DFT results

Bi(TeO3)I (P21/c, monoclinic) was studied in r2SCAN+rVV10, where its shear modulus equals 16.1 GPa, its Young's modulus equals 40.7 GPa, its Poisson ratio equals 0.27, its density equals 6.81 g/cm³, its hydrostatic bulk modulus equals 27.9 GPa and its universal anisotropy index equals 2.2.

Within r2SCAN meta-GGA, a self-trapped hole (STH) in MgP4 (P21/c, monoclinic) (remark: no self-trapped carrier was found) is found to have a trapping energy of 0.00 eV.

Within DFT (PBEsol), FeCoF6 (R-3, rhombohedral) is found to have an elastic constant C13 of 18.26 GPa, an elastic constant C33 of 94.56 GPa, an elastic constant C44 of 35.79 GPa, a largest spin moment on one atom of 3.801 μB, a Poisson's ratio (Hill average) of 0.021 and a longitudinal speed of sound in a polycrystal of 3.963 km/s.

Within optB88-vdW, a nanosheet of GeSSe (Pmm2, orthorhombic) (1-layer) is found to have a formation energy of -0.2 eV/atom.

Within r2SCAN+rVV10, Tl2Sr(SeO3)2 (C2/m) is found to have a volume of 18 Å³/atom.

The point defect Vac_O in ilmenite-type ZnTiO3 (growth conditions giving the lowest defect formation energy) was studied in r2SCAN with HSE06 band edges (remark: further charges may be stable), where its formation energy with Fermi level in mid gap equals 0.29 eV.

Within r2SCAN shifted to the HSE06 gap, K2Mg(SeO3)2 (R-3m, rhombohedral) is found to have a refractive index at 589 nm (across c) of 1.82 and a refractive index at 589 nm (along c) of 1.65.

Within PBEsol+DMFT at 600 K with a fixed double counting, Nb3Mn3Si2B (P-62m, hexagonal) (double counting: fixed, bands: pbesol, kelvin: 600) is found to have a magnetic ions' share of the states at the poorer edge of the gap by DMFT, taken as 0 if there is no gap or a wide band sets it of 0.00 %.

Within r2SCAN+rVV10, a sheet of Mn2Ga2Se5 (two layers, turned 180°, Se over a deeper Se) is found to have a net magnetic moment of 1.1 μB/atom.

Within HSE06+D3(BJ), Ca3CdF4Cl4 (Pm, monoclinic) is found to have a formation energy of -3.0 eV/atom.

CoPdAu (P4/nmm, tetragonal) was studied in r2SCAN meta-GGA, where its states at Fermi level with spin-orbit coupling equals 0.68 per eV per atom.

Within r2SCAN+SOC, Cs4HBrCl2 (P2/m, monoclinic) is found to have a valence spin splitting of 0.00 meV, a valence spin splitting coefficient α of 0.00 eV Å, a conduction spin splitting of 0.00 meV and a conduction spin splitting coefficient α of 0.00 eV Å.

Within SevenNet-l3i5 (machine-learned potential), Y2Pd4In3 (P-3m1, trigonal) is found to have an elastic constant C11 of 137.8 GPa, an elastic constant C12 of 94.23 GPa, an elastic constant C13 of 72.09 GPa, an elastic constant C33 of 119.6 GPa and an elastic constant C44 of -204.6 GPa.

KBiGeO4 (P21/m) was studied in r2SCAN shifted to the HSE06 gap, where its refractive index at 589 nm (at 11° from c) equals 1.85, its refractive index at 589 nm (along b) equals 1.88 and its refractive index at 589 nm (at 34° from a) equals 1.92.

HfBeSi (P63/mmc, hexagonal) was studied in r2SCAN meta-GGA, where its field gradient Vzz (Hf) equals -3.59 ×10²¹ V/m², its field gradient's asymmetry (Hf) equals 0.00, its quadrupole coupling size (Hf) equals 292 MHz, its highest NQR line (Hf) equals 62.6 MHz, its field gradient Vzz (Be) equals -0.06 ×10²¹ V/m² and its field gradient's asymmetry (Be) equals 0.00.

Within r2SCAN meta-GGA, K2IF5 (P-1, triclinic) is found to have an electron density of states mass of 5.6 m_e, an effective density of conduction states at 300 K of 3.3e+20 per cm³, a distance to the next conduction band of 0.47 eV, a hole mass of 6.4 m_e, a hole density of states mass of 7.8 m_e and an effective density of valence states at 300 K of 5.5e+20 per cm³.